Computed values

| Crystal | Space group | Functional | Result |
|---|---|---|---|
| Mg₂Sn₂S₃Se | No. 166 | PET-OMat-S (machine-learned potential) | cell volume V (hexagonal axes) 528.8 Å³; number of atoms in the cell 24; volume per atom 22.03 Å³ |
| yttrium tetraboride | No. 127 | PET-MAD (a learned potential that was trained on r²SCAN), at its own relaxed structure and not DFT's | conventional cell volume 203.6 Å³; number of formula units Z 4 |
| InTh2Te6 | Immm | r²SCAN+rVV10 | unit cell volume 635.4 Å³; number of atoms in the cell 18; volume per atom 35.30 Å³ |
| MgBe2P2 | P-3m1 | HSE | unit cell volume (Z = 1) 70.95 Å³; volume per atom 14.19 Å³ |
| CsCrF₃ (cesium chromium fluoride) | No. 15 | r²SCAN+U | volume of the unit cell (Z = 4) 391.6 Å³ |
| MgZrSb (magnesium zirconium antimonide) | No. 129 | r²SCAN | cell volume 139.6 Å³; number of formula units Z 2 |
| copper(I) nitrate | No. 167 | HSE | volume of the unit cell (hexagonal axes) 324.0 Å³; number of formula units Z 6 |
| Sc₄Fe₅Co₃ intermetallic | No. 3 | GGA-PBE | unit cell volume 169.6 Å³; number of formula units Z 1 |
| MgCdNi₄O₈ (magnesium cadmium nickel oxide) | No. 216 | DFT-LDA | unit cell volume 558.2 Å³; number of formula units Z 4; volume per atom 9.968 Å³ |
| K4MgSb2 | R-3m | HSE | cell volume (hexagonal axes, Z = 3) 965.2 Å³ |
| PtCu₂Al intermetallic | No. 123 | r²SCAN | volume of the conventional unit cell 52.02 Å³; number of formula units Z 1; volume per atom 13.00 Å³ |
| CaCr2Se4 | Imma | r²SCAN | volume of the unit cell (Z = 4) 631.4 Å³ |